Simulation summary

Crystal, Symmetry, System, Functional, Remark, Result
BOS, Pm, -, r2SCAN+rVV10, -, elastic modulus c46 2.7 GPa
La3NiAu3, Imm2, -, r²SCAN, -, density of states at the Fermi level with spin-orbit coupling 0.71 per eV per atom
MoErO4F, "P21/c, #14", interstitial hydrogen, r2SCAN with HSE06 band edges, 4f levels left out, donor level (0/+) above Ev 3.81 eV; donor level (0/+) below Ec 1.43 eV
Ni2Ge3O8, "C2/m, #12", -, r2SCAN+U, -, antiferromagnetic ordering temperature 9.4 K; molecular-field ordering temperature 20 K; Curie–Weiss temperature 2.9 K; bandwidth of spin-wave excitations 9.4 meV; spin-wave velocity along the fastest direction 2.0 km/s; minimum spin-wave velocity 0.31 km/s
WTiSi4, "F222, #22", -, r²SCAN, -, mean atomic volume 13.7 Å3/atom
C18H20Ag2N4O6S2, "P-1, #2", -, r2SCAN+rVV10, -, E_hull 240 meV per atom; cohesion energy 4.74 eV per atom; ρ 2.18 g/cm3
Ga6PdRhBa2, "R-3m, #166", -, r²SCAN, -, EFG tensor eigenvalue Vzz for Ba -9.16 ×10²¹ V/m²; ηQ(Ba) 0.00; absolute value of eQV_zz/h at the barium nucleus 52.3 MHz; highest Ba NQR frequency 26.1 MHz; EFG tensor eigenvalue Vzz for Rh 0.36 ×10²¹ V/m²; ηQ(Rh) 0.00
AuPd9Zr2, "P4/mmm, #123", -, r²SCAN, -, occupation n_4d per Zr atom 2.7; centre of gravity of the occupied Zr 4d states with respect to the Fermi energy -3.12 eV; occupation n_4d per Pd atom 9.3; centre of gravity of the occupied Pd 4d states with respect to the Fermi energy -2.80 eV; occupation n_5d per Au atom 9.7; centre of gravity of the occupied Au 5d states with respect to the Fermi energy -3.88 eV